r²SCAN predicts that Mn4GeSe8 (F-43m, no. 216) has a shear modulus G of 19 GPa and a Young's modulus of 49 GPa.
r²SCAN gives Eu2Ru2O7 (Fd-3m, no. 227) a shear modulus G of 85.3 GPa, a Young's modulus of 221 GPa, a transverse contraction ratio of 0.30, a ρ of 7.53 g cm⁻³, a hydrostatic bulk modulus of 181 GPa and an A^U of 0.02.